- La2PBr2 (P-3m1): optB86b-vdW unit-cell volume 155.8 Å³, number of atoms in the cell 5, volume per atom 31.16 Å³
- cubic Co4 Ni1 Ti3 (Im3̄m): EAM (force field) unit cell volume 214.6 Å³, number of formula units Z 2, volume per atom 13.41 Å³
- cubic Al4 Pt4 Ta1 V3 (P4̄3m): BEEF-vdW conventional cell volume 210.6 Å³, number of atoms in the cell 12
- Cs3KBr2I2 (R-3m): DFT (PBEsol) volume of the unit cell (hexagonal axes) 1142 Å³, number of formula units Z 3
- tetragonal Al2 S1 Se2 (I4₁md): DFT (r2SCAN) conventional cell volume 545.9 Å³, number of atoms in the cell 20
- monoclinic Au5 Mo1 (P2/m): r2SCAN+D3(BJ) unit cell volume 103.6 Å³, number of formula units Z 1
- orthorhombic Bi2 Pd6 Sn1 (Pnma): r2SCAN+rVV10 unit cell volume 641.9 Å³, number of atoms in the cell 36, volume per atom 17.83 Å³
- zinc-blende indium(III) phosphide: DFT (r2SCAN) cell volume V 205.7 Å³, number of atoms in the cell 8
- monoclinic ordered Ni₂In₁.₅Al₁.₅ (P2/m): DFT (PBE) unit-cell volume 160.6 Å³, number of atoms in the cell 10, volume per atom 16.06 Å³
- cubic Fe1 Ni2 Te4 (Fd3̄m): DFT (PBEsol) cell volume 1155 Å³, number of atoms in the cell 56
- M-type yttrium tantalate: SevenNet-l3i5 (machine-learned potential) volume of the unit cell (Z = 4) 303.4 Å³, volume per atom 12.64 Å³
- Ti5Ni4Al (P4/mmm): DFT (r2SCAN) unit cell volume (10 atoms) 139.5 Å³